Simulation summary

Ta₄WCr (space group P4/mmm, tetragonal) | DFT (LDA) | volume of the conventional unit cell 94.88 Å³ | number of formula units Z 1
NaTaSe2 (space group P-6m2) | WC | volume of the conventional unit cell 80.40 Å³ | number of formula units Z 1
Li₂BaMg₃ (space group P6/mmm, hexagonal) | r2SCAN+rVV10 | volume of the conventional unit cell (Z = 3) 506.3 Å³
Mo₆AlGe (space group Pm-3, cubic) | DFT (LDA) | volume of the conventional unit cell 116.0 Å³ | number of formula units Z 1 | volume per atom 14.50 Å³